First-principles data

[HSE06] trigonal tin bismuth oxide (SnBi₄O₇) (space group P3̄m1) (remark: doubtful): calculated E_g (direct) = 1.072 eV
[HSE06+D3] trigonal As₅BiSe₆Te₃ (space group P3m1): calculated E_g (direct) = 0.653 eV
[HSE06] orthorhombic Be₂STe₃Zn₂ (space group Pmm2): calculated E_g (direct) = 2.330 eV
[B3PW91] orthorhombic rubidium lithium chloride (RbLiCl₂) (space group Cmcm): calculated E_g (direct) = 6.899 eV
[HSE06] orthorhombic As₅Ga₆InSb₂ (space group Imm2): calculated E_g (direct) = 0.529 eV
[HSE06] tetragonal cesium palladium hydride (Cs₂PdH₄) (space group P4₂/mnm), uniaxial strain ε = +1.2% along [001]: calculated E_g (direct) = 4.176 eV
[HSE06] tetragonal CdPb₄S₃Se₂ (space group I4/mmm), uniaxial strain ε = +2.4% along [001]: calculated E_g (direct) = 1.137 eV, E_strained − E_unstrained = 2.860 meV/atom, uniaxial stress σ (positive in tension) = 1.285 GPa
[HSE06] rhombohedral AlBGa₃P₅ (space group R3m), uniaxial strain ε = -0.75% along [112̄0]: calculated E_g (direct) = 1.530 eV, E_strained − E_unstrained = 0.494 meV/atom, uniaxial stress σ (positive in tension) = -1.137 GPa
[HSE06] hexagonal At₂Pb (space group P6₃mc), uniaxial strain ε = -1.2% along [112̄0]: calculated E_g (direct) = 2.107 eV
[WC] LaTiBiO6 (space group P312), on the lattice of LaZrBiO6: calculated E_g (direct) = 1.477 eV
[r²SCAN] orthorhombic AgAuCs₂S₄Ti (space group C222), at 2 GPa: calculated E_g (direct) = 2.026 eV
[DD-RSH-CAM] 2H-strontium nickelate, +2.4% (112̄0) biaxial strain: calculated E_g (direct) = 4.183 eV